Calculated properties

## AlCu2Sc3 (No. 123)
DFT-r2SCAN results
energy above the ground-state hull: 6 meV per atom
E_coh: 4.26 eV per atom
DOS at the Fermi level: 0.61 per eV per atom
band-structure Sommerfeld coefficient γ_band: 8.70 mJ/(mol K²)
density: 4.50 g/cc

## CaIn2SnTe4 (P2/m)
r2SCAN+rVV10 results
energy above the ground-state hull: 96 meV per atom
E_coh: 3.30 eV per atom
DOS at the Fermi level: 0.49 per eV per atom
band-structure Sommerfeld coefficient γ_band: 9.20 mJ/(mol K²)
density: 6.02 g/cc
formation enthalpy with spin-orbit coupling: -0.669 eV per atom

## Ag7Ga2In2 (No. 12)
DFT-r2SCAN results
energy above the ground-state hull: 65 meV per atom
E_coh: 2.75 eV per atom
DOS at the Fermi level: 0.30 per eV per atom
band-structure Sommerfeld coefficient γ_band: 7.8 mJ/(mol K²)
density: 9.04 g/cc

## AlCo2Cr (No. 123)
DFT-r2SCAN results
energy above the ground-state hull: 96 meV per atom
E_coh: 4.31 eV per atom
DOS at the Fermi level: 0.59 per eV per atom
band-structure Sommerfeld coefficient γ_band: 5.52 mJ/(mol K²)
density: 7.16 g/cc

## B4NbY (No. 191)
DFT-r2SCAN results
energy above the ground-state hull: 0.0 meV per atom
E_coh: 6.68 eV per atom
DOS at the Fermi level: 0.16 per eV per atom
band-structure Sommerfeld coefficient γ_band: 2.28 mJ/(mol K²)
density: 5.98 g/cc

## B24LaY3 (No. 47)
DFT-r2SCAN results
energy above the ground-state hull: 11 meV per atom
E_coh: 6.39 eV per atom
DOS at the Fermi level: 0.12 per eV per atom
band-structure Sommerfeld coefficient γ_band: 7.8 mJ/(mol K²)
density: 3.99 g/cc

## AuBaSn2 (No. 63)
DFT-r2SCAN results
energy above the ground-state hull: 0.0 meV per atom
E_coh: 3.67 eV per atom
DOS at the Fermi level: 0.35 per eV per atom
band-structure Sommerfeld coefficient γ_band: 3.24 mJ/(mol K²)
density: 8.07 g/cc
formation enthalpy with spin-orbit coupling: -0.686 eV per atom

## Sb3Sn4 (No. 166)
r2SCAN+rVV10 results
energy above the ground-state hull: 6 meV per atom
E_coh: 3.19 eV per atom
DOS at the Fermi level: 0.31 per eV per atom
band-structure Sommerfeld coefficient γ_band: 5.04 mJ/(mol K²)
density: 6.87 g/cc
formation enthalpy with spin-orbit coupling: -0.002 eV per atom

## Ba2GeIrPt (No. 129)
DFT-r2SCAN results
energy above the ground-state hull: 28 meV per atom
E_coh: 4.88 eV per atom
DOS at the Fermi level: 0.29 per eV per atom
band-structure Sommerfeld coefficient γ_band: 3.40 mJ/(mol K²)
density: 8.49 g/cc
formation enthalpy with spin-orbit coupling: -0.688 eV per atom

## Ca2Ni6PSi (No. 166)
DFT-r2SCAN results
energy above the ground-state hull: 90 meV per atom
E_coh: 4.47 eV per atom
DOS at the Fermi level: 0.46 per eV per atom
band-structure Sommerfeld coefficient γ_band: 10.8 mJ/(mol K²)
density: 5.35 g/cc

## C6Hf5Nb (No. 12)
DFT-r2SCAN results
energy above the ground-state hull: 0.0 meV per atom
E_coh: 8.02 eV per atom
DOS at the Fermi level: 0.16 per eV per atom
band-structure Sommerfeld coefficient γ_band: 4.7 mJ/(mol K²)
density: 11.95 g/cc
formation enthalpy with spin-orbit coupling: -1.027 eV per atom

## Co3RuV2 (No. 65)
DFT-r2SCAN results
energy above the ground-state hull: 107 meV per atom
E_coh: 5.05 eV per atom
DOS at the Fermi level: 0.74 per eV per atom
band-structure Sommerfeld coefficient γ_band: 10.50 mJ/(mol K²)
density: 8.85 g/cc